Calculated properties

Crystal & Symmetry & Theory & Unit cell volume (hexagonal axes, Z = 3) [Å³] \\
\hline
Pd3Mg2Si & R-3m, #166 & SevenNet-l3i5 (machine-learned potential) & 293.3 \\